Calculated properties

TlAlGeS3 (P21/m), S vacancy, site 2e at 0.64 0.25 0.4, in the growth that favours it most by r²SCAN with HSE06 band edges (remark: further charges may be stable) -> formation energy with Fermi level in mid gap 1.62 eV
wurtzite-derived Mg₂SbN₃ (#36), Si substituting for Sb, in equilibrium with the phases into which the crystal would decompose by r²SCAN with HSE06 band edges -> formation energy with Fermi level in mid gap 1.62 eV
SnAu₃P₇ (#11), S substituting for P, site 4f at 0.28 0.09 0.2, in the growth that favours it most by r²SCAN with HSE06 band edges -> formation energy with Fermi level in mid gap 1.40 eV
InAl3Sb4 (P-43m), interstitial Sb, in the growth that favours it most by r²SCAN+rVV10 with HSE06 band edges -> formation energy with Fermi level in mid gap 3.13 eV
cinnabar-type HgSe, La substituting for Hg, in the growth that favours it most by r²SCAN+rVV10 with HSE06 band edges (remark: further charges may be stable) -> formation energy with Fermi level in mid gap 0.91 eV
Cu₃Tb₃Sb₄ (#220), missing Cu atom, in the growth that favours it most by r²SCAN with HSE06 band edges -> formation energy with Fermi level in mid gap 0.35 eV
ZnSc2O4 (Fd-3m), Zn vacancy, in the growth that favours it most by r²SCAN with HSE06 band edges -> formation energy with Fermi level in mid gap 2.14 eV
Rb3Ac2BiS6 (C2/m), Ni on Bi's site, in the growth that favours it most by r²SCAN+rVV10 with HSE06 band edges -> formation energy with Fermi level in mid gap 1.73 eV
Pt₂BaS₃ (#92), N substituting for S, site 4a at 0.74 0.74 0, in the growth that favours it most by r²SCAN with HSE06 band edges -> formation energy with Fermi level in mid gap 2.44 eV
GaInCu₂S₄ (#82), Sn substituting for In, in the growth that favours it most by r²SCAN with HSE06 band edges -> formation energy with Fermi level in mid gap 0.50 eV
Li₃BS₃ (#62), Be substituting for B, in the growth that favours it most by r²SCAN with HSE06 band edges -> formation energy with Fermi level in mid gap 0.46 eV
Cd3BeSe4 (P-43m), F on Se's site, in the growth that favours it most by r²SCAN+rVV10 with HSE06 band edges -> formation energy with Fermi level in mid gap 1.58 eV
Zn₂HgSe₃ (#9), Se antisite on the Zn site, site 4a at 0.0 0.42 0.0, in the growth that favours it most by r²SCAN+rVV10 with HSE06 band edges -> formation energy with Fermi level in mid gap 1.72 eV
BiBO3 (P21/c), interstitial H, in the growth that favours it most by r²SCAN with HSE06 band edges -> formation energy with Fermi level in mid gap 0.99 eV
Na₃BP₂ (#14), Si substituting for P, site 4e at 0.0 0.72 0.36, in the growth that favours it most by r²SCAN with HSE06 band edges -> formation energy with Fermi level in mid gap 2.50 eV
BeZn₃Te₄ (#215), Be antisite on the Zn site, in the growth that favours it most by r²SCAN+rVV10 with HSE06 band edges -> formation energy with Fermi level in mid gap 0.04 eV